Ni2RuZn3 in P4/mmm; HISS; volume of the unit cell (6 atoms) 73.13 Å³